{"compound": "ZnC4H4Se4", "space_group": "C2", "method": "PBEsol", "lowest zone-centre optic mode frequency (negative when imaginary) [cm⁻¹]": 35.55, "average ε_∞": 4.522, "direction-averaged n(0)": 2.127}
{"compound": "Bi3AsTe2", "space_group": "C2/c", "method": "r2SCAN+rVV10", "Bi 6s orbital occupancy per atom": 1.9, "mean energy of the filled bismuth 6s states measured from the Fermi level [eV]": -11.19, "Bi 6p orbital occupancy per atom": 2.8, "mean energy of the filled bismuth 6p states measured from the Fermi level [eV]": -3.44, "As 4s orbital occupancy per atom": 1.8, "mean energy of the filled arsenic 4s states measured from the Fermi level [eV]": -10.75}
{"compound": "monoclinic Ti4NbWAl6", "space_group": "C2/m", "method": "PBEsol", "lowest zone-centre optic mode frequency (negative when imaginary) [cm⁻¹]": 80.08}
{"compound": "TiV2B2", "space_group": "P4/mbm", "method": "r²SCAN", "spectral position of the reflectivity minimum [nm]": 460, "reflectance at the dip [%]": 49}
{"compound": "rhombohedral ordered Hf0.5Ti0.5C", "space_group": "R-3m", "method": "the bands' velocities (r2SCAN, with PBEsol's spin-orbit correction)", "unscreened plasma frequency (r2SCAN, spin-orbit corrected where applicable) [eV]": 3.62}
{"compound": "trigonal PbCdSe2", "space_group": "P3m1", "system": "under an applied pressure of 6 GPa", "method": "CAM-B3LYP", "calculated band gap [eV]": 3.32}
{"compound": "tetragonal ordered Sn0.2Si0.8", "space_group": "I41/a", "method": "HSE06", "calculated lowest direct bandgap [eV]": 1.71, "bandgap calculated with spin–orbit coupling (SOC) [eV]": 1.04}
{"compound": "tetragonal Mg2AuBi", "space_group": "P4/mmm", "method": "r²SCAN", "resistivity–mean free path product along the worst axis [×10⁻¹⁶ Ω m²]": 12.3}
{"compound": "monoclinic Ag2CuNiF6", "space_group": "P21/c", "method": "r2SCAN+U", "first-neighbor distance r(Cu–F) [Å]": 1.91, "first-neighbor distance r(Ni–F) [Å]": 1.98, "first-neighbor distance r(Ag–F) [Å]": 2.43}
{"compound": "tetragonal NiRhPd", "space_group": "I4mm", "method": "r2SCAN+SOC", "magnetocrystalline anisotropy K [MJ/m³]": 1.58, "MAE [meV per magnetic atom]": 0.20, "magnetocrystalline anisotropy field μ₀H_A [T]": 6.3, "magnetic hardness parameter κ": 2.23, "theoretical (BH)_max [kJ/m³]": 79, "spin magnetisation [T]": 0.63}
{"compound": "BaLaV2O5", "space_group": "P4/mmm", "method": "r2SCAN+D3(BJ)-ATM", "volume [Å3/atom]": 13.2}
{"compound": "triclinic C24H22Cl2CoN6O2", "space_group": "P-1", "method": "HSE06", "calculated band gap [eV]": 3.77}
{"compound": "Pd8Al2Si", "space_group": "C2/m", "method": "r²SCAN", "average net Bader charge per Pd atom [e]": -0.61, "average net Bader charge per Al atom [e]": 1.94, "average net Bader charge per Si atom [e]": 1.01}
{"compound": "tetragonal Ca2MnPd3Sb4", "space_group": "P-4m2", "method": "r²SCAN", "shear modulus G [GPa]": 16.7, "Young's modulus of elasticity [GPa]": 46.9, "Poisson ratio (ν)": 0.40, "ρ_calc [g/cm3]": 6.87, "bulk modulus of elasticity [GPa]": 78.3, "universal anisotropy index (5G_V/G_R + K_V/K_R − 6)": 0.35}
{"compound": "monoclinic PtAsP", "space_group": "P21/c", "method": "r²SCAN", "ħω_p [eV]": 1.00, "RMS Fermi velocity [×10⁵ m/s]": 3.80, "resistivity–mean free path product (ρλ) [×10⁻¹⁶ Ω m²]": 200, "lowest plasma frequency ω_p [eV]": 0.88, "Drude plasma energy (maximum over directions) [eV]": 1.09, "ρ × λ (best axis) [×10⁻¹⁶ Ω m²]": 176}
{"compound": "tetragonal Pd12Al3Bi", "space_group": "P4/mmm", "method": "r²SCAN", "first-neighbor distance r(Pd–Al) [Å]": 2.70, "distance between nearest palladium atoms [Å]": 2.72, "first-neighbor distance r(Pd–Bi) [Å]": 2.79}
{"compound": "rhombohedral Ca3Ag2Al7", "space_group": "R-3m", "system": "point defect C_i^{0}, supercell of 48 atoms", "method": "r²SCAN", "density of states within about 0.4 eV of the Fermi energy [states/eV per atom]": 0.347}
{"compound": "KTlCdGeTe4", "space_group": "I222", "method": "r2SCAN+rVV10", "Te 5p orbital occupancy per atom": 4.5, "Te 5p-band center vs. VBM (occupied states) [eV]": -1.71}
{"compound": "monoclinic LaGaSe2", "space_group": "P21", "method": "HSE06", "E_form [eV/atom]": -1.52}
{"compound": "tetragonal Hf2ON2", "space_group": "I4/mmm", "system": "point defect Hf_i, defect formation energy minimized over growth conditions", "method": "r2SCAN with HSE06 band edges", "remark": "further charges may be stable", "formation energy with the Fermi level at midgap [eV]": 3.04}
{"compound": "tetragonal La5Sb2Te", "space_group": "P4/mmm", "method": "r²SCAN", "bulk modulus [GPa]": 55}
{"compound": "cubic Ru2HfGe", "space_group": "Fm-3m", "method": "r²SCAN", "E_form [eV/atom]": -0.71}
{"compound": "Zn2AlO2N", "space_group": "Cmc21", "system": "Zn vacancy", "method": "r2SCAN with HSE06 band edges", "number of unpaired electrons per defect of charge -1": 1, "number of unpaired electrons per defect of charge -2": 0.00}
{"compound": "AgSeO3", "space_group": "P21/m", "method": "r2SCAN+rVV10", "volume [Å3/atom]": 14.1}
{"compound": "hexagonal NbRhZn", "space_group": "P-62m", "method": "r²SCAN", "magnitude of C_Q(Zn) [MHz]": 9.64, "highest zero-field quadrupole resonance frequency of the Zn nuclei [MHz]": 2.84}
{"compound": "tetragonal Ca5MgZn2", "space_group": "I4/mcm", "method": "r²SCAN", "average net Bader charge per Ca atom [e]": 1.21, "average net Bader charge per Mg atom [e]": -2.42, "average net Bader charge per Zn atom [e]": -1.83}
{"compound": "Pr2Ga2Ge", "space_group": "Cmcm", "method": "r²SCAN", "bulk modulus [GPa]": 75}
{"compound": "orthorhombic ZrTa2P", "space_group": "Cmcm", "method": "r²SCAN", "N_4d(E_F) of Zr in states/(eV·Zr atom)": 0.43, "N_5d(E_F) of Ta in states/(eV·Ta atom)": 0.53, "N_3p(E_F) of P in states/(eV·P atom)": 0.034}
{"compound": "C24H32FeN2O10", "space_group": "P-1", "method": "r2SCAN+rVV10", "first-neighbor distance r(H–O) [Å]": 0.98, "first-neighbor distance r(H–C) [Å]": 1.08, "first-neighbor distance r(C–O) [Å]": 1.25, "first-neighbor distance r(N–C) [Å]": 1.33, "distance between nearest carbon atoms [Å]": 1.37, "first-neighbor distance r(Fe–O) [Å]": 2.01}
{"compound": "monoclinic Au2SbAsTe2", "space_group": "Cc", "system": "temperature: 600, bands: hse06, carriers: electrons, doping: 19", "method": "AMSET without the carriers' screening of phonons (r2SCAN's bands fitted to HSE06's, with spin-orbit coupling)", "Seebeck coefficient calculated with AMSET at 600 K and an electron concentration of 10¹⁹ cm⁻³ [μV K⁻¹]": -347, "n-type PF_max at 600 K calculated with AMSET [μW/(cm K²)]": 171.7, "maximum n-type power factor along the best axis at 600 K (AMSET) [μW/(cm K²)]": 285.8, "n-type power factor anisotropy at 600 K (AMSET, best-axis peak over worst-axis value at the same doping)": 2.7, "maximum n-type thermoelectric figure of merit at 600 K for an assumed κ_L": 2.62}
{"compound": "SrRhPdGa2", "space_group": "I-4m2", "method": "r²SCAN", "V_zz at the Sr nucleus [×10²¹ V/m²]": -6.49, "strontium electric field gradient (EFG) asymmetry parameter": 0.00, "magnitude of C_Q(Sr) [MHz]": 47.9, "highest zero-field quadrupole resonance frequency of the Sr nuclei [MHz]": 7.98, "V_zz at the Rh nucleus [×10²¹ V/m²]": 0.25, "rhodium electric field gradient (EFG) asymmetry parameter": 0.00}
{"compound": "cubic Tl2CuRhBr6", "space_group": "Fm-3m", "method": "r2SCAN+rVV10", "Tl 6s orbital occupancy per atom": 2.0, "Tl 6s-band center vs. VBM (occupied states) [eV]": -3.77, "Tl 6p orbital occupancy per atom": 0.8, "Cu 3d orbital occupancy per atom": 9.7, "Cu 3d-band center vs. VBM (occupied states) [eV]": -1.30, "Rh 4d orbital occupancy per atom": 7.9}